ScRuSb (space group P-62m) | DFT (r2SCAN) | hull distance: 68 meV per atom | cohesion energy: 5.03 eV atom⁻¹ | density of states at the Fermi level: 0.36 per eV per atom | unenhanced Sommerfeld coefficient γ: 2.55 mJ/(mol K²) | calculated density: 7.88 g cm⁻³ | heat of formation with spin-orbit effects included: -0.741 eV atom⁻¹